Computed values

- HgBe3S3Te [R3m]: PET-OMat-S (machine-learned potential) unit cell volume (hexagonal axes) 459.2 Å³, number of atoms in the cell 24
- CaCsSCl [R3m]: rVV10 unit cell volume (hexagonal axes, 12 atoms) 367.4 Å³, volume per atom 30.62 Å³
- AlB2-type hafnium diboride: DFT-PBE cell volume V (Z = 1) 29.88 Å³, volume per atom 9.959 Å³
- BaSeO3 [P21/m]: DFT-PBEsol cell volume (10 atoms) 170.3 Å³
- Mg7Be8InS16 [P2]: r2SCANh volume of the unit cell (64 atoms) 1170 Å³
- In3SbSe3Te3 [Cm]: DFT-PBEsol volume of the unit cell (Z = 2) 567.7 Å³
- MgZrRuIn [P4mm]: PET-MAD-S 1.6 (machine-learned potential) volume of the conventional unit cell 76.65 Å³, number of atoms in the cell 4, volume per atom 19.16 Å³
- MnCoZrSi2 [I-4m2]: DFT (LDA) (remark: doubtful) unit cell volume (10 atoms) 132.4 Å³, volume per atom 13.24 Å³
- Tl3BS3 [C2/c]: DFT-r2SCAN unit cell volume 767.2 Å³, number of atoms in the cell 28, volume per atom 27.40 Å³
- Sc4Pt4Bi3Sb [P-43m]: PET-OMAD-S (machine-learned potential) cell volume V 263.1 Å³, number of formula units Z 1
- TiIrGeSi [P4mm]: DFT-r2SCAN volume of the unit cell 57.70 Å³, number of formula units Z 1
- Ti2NbMo [C2/m]: DFT-r2SCAN cell volume V (16 atoms) 270.9 Å³, volume per atom 16.93 Å³
- Bi2As2Se3Te3 [Pm]: PBE+D3(BJ) conventional cell volume 277.7 Å³, number of formula units Z 1, volume per atom 27.77 Å³
- Lu4O [Pm-3m]: DFT-r2SCAN volume of the unit cell 109.9 Å³, number of formula units Z 1, volume per atom 21.97 Å³
- ordered Zn0.5Cd0.5Te [R3m]: DFT-PBEsol volume of the conventional unit cell (hexagonal axes, 12 atoms) 372.1 Å³
- OsSi4As3P [P1]: DFT-r2SCAN unit cell volume 165.1 Å³, number of formula units Z 1